| crystal | symmetry | theory | remark | result |
|---|---|---|---|---|
| tetragonal Ba2SrSn3O9 | P4/mmm, tetragonal | SevenNet-0 (machine-learned potential) | - | cell volume V 216.3 Å³; number of atoms in the cell 15 |
| KCaZrNbO6 | F-43m | SevenNet-l3i5 (machine-learned potential) | - | cell volume V 556.3 Å³; number of formula units Z 4 |
| monoclinic In4Se3S | Pm, monoclinic | SevenNet-0+D3(BJ) (machine-learned potential) | - | cell volume V 231.7 Å³; number of formula units Z 1 |
| orthorhombic Nb3B4 | Immm, orthorhombic | DFT-PBEsol | - | cell volume V (14 atoms) 144.0 Å³ |
| SrLaNi10 | P6/mmm | DFT-r2SCAN | - | cell volume V (12 atoms) 168.5 Å³ |
| GdCu4In | F-43m | DFT-r2SCAN | - | cell volume V (24 atoms) 374.2 Å³; volume per atom 15.59 Å³ |
| Au | - | DFT-PBEsol | - | cell volume V (4 atoms) 67.95 Å³; volume per atom 16.99 Å³ |
| trigonal MnFe2CuGe2 | P3m1, trigonal | MACE-MPA-0 (machine-learned potential) | - | cell volume V 76.72 Å³; number of atoms in the cell 6 |
| Bi4SiSe8 | F-43m | DFT-PBEsol | - | cell volume V (52 atoms) 1554 Å³; volume per atom 29.89 Å³ |
| orthorhombic Bi4S4Br2ICl | Fmm2, orthorhombic | SevenNet-l3i5+D3(BJ) (machine-learned potential) | doubtful: it relaxed to a cell whose proportions differ from the given one's by over 8% | cell volume V 1472 Å³; number of formula units Z 4 |
| tetragonal MoPt2Cu | P4/mmm, tetragonal | WC | - | cell volume V (Z = 1) 56.74 Å³; volume per atom 14.19 Å³ |
| rhombohedral BaAl2SnO6 | R32, rhombohedral | DFT-PBEsol | - | cell volume V (hexagonal axes) 331.8 Å³; number of formula units Z 3 |
| monoclinic W3SnS6Se2 | Pm, monoclinic | PBE+D3(BJ) | - | cell volume V 232.6 Å³; number of atoms in the cell 12 |
| orthorhombic TiNbGe2 | Pmm2, orthorhombic | DFT-PBE | - | cell volume V 66.85 Å³; number of formula units Z 1 |
| rhombohedral YInO3 | R32, rhombohedral | DFT-r2SCAN | - | cell volume V (hexagonal axes) 411.2 Å³; number of atoms in the cell 30 |
| rock-salt CaTe | Fm-3m | PBE0 | - | cell volume V 259.9 Å³; number of atoms in the cell 8; volume per atom 32.49 Å³ |
| trigonal Rb3Sb2Br9 | P-3m1, trigonal | LAK | - | cell volume V (Z = 1) 519.1 Å³ |
| rhombohedral Al2AsSb | R3m, rhombohedral | DFT-PBE | - | cell volume V (hexagonal axes) 321.9 Å³; number of formula units Z 3 |
| trigonal HfPtSe3Te | P3m1, trigonal | rVV10 | - | cell volume V (6 atoms) 153.6 Å³; volume per atom 25.59 Å³ |
| Li2Nb2Se3S | P3m1 | r²SCAN0+SOC | - | cell volume V (8 atoms) 138.2 Å³ |
| CaY2S4 | Pnma | r²SCAN+rVV10 | - | cell volume V (Z = 4) 657.2 Å³; volume per atom 23.47 Å³ |
| monoclinic LiAl(SeO4)2 | C2, monoclinic | DFT-r2SCAN | - | cell volume V 381.6 Å³; number of formula units Z 2 |
| cubic Sr4YTi3O12 | Im-3m, cubic | DFT-r2SCAN | - | cell volume V 520.4 Å³; number of atoms in the cell 40 |
| MgCu2-type CaAl2 | - | PET-MAD-S 1.6 (machine-learned potential) | - | cell volume V 511.2 Å³; number of atoms in the cell 24 |
| monoclinic Rh2FeSe6 | C2/m, monoclinic | PET-OMat-S (machine-learned potential) | - | cell volume V 337.1 Å³; number of atoms in the cell 18; volume per atom 18.73 Å³ |
| hexagonal Ti4ZnInO2 | P-6m2, hexagonal | optB88-vdW | - | cell volume V 110.6 Å³; number of formula units Z 1 |
| triclinic Ta3Cr2MoCo3Pt3 | P-1, triclinic | DFT-PBEsol | - | cell volume V 164.0 Å³; number of atoms in the cell 12 |
| YSc2Pd4Ga | R-3m | DFT-r2SCAN | - | cell volume V (hexagonal axes) 434.6 Å³; number of atoms in the cell 24 |
| monoclinic HfPt3Si4 | Pm, monoclinic | DFT-r2SCAN | - | cell volume V (Z = 1) 128.4 Å³; volume per atom 16.05 Å³ |
| cubic ZnTa2N4 | Fd-3m, cubic | r²SCAN+D3(BJ)-ATM | - | cell volume V (56 atoms) 661.1 Å³ |
| Y2SeS2 | C2/c | vdW-DF3-opt1 | - | cell volume V 525.8 Å³; number of formula units Z 4 |
| tetragonal K11LiMn4O16 | I-42m, tetragonal | r²SCAN+U | - | cell volume V 1066 Å³; number of formula units Z 2 |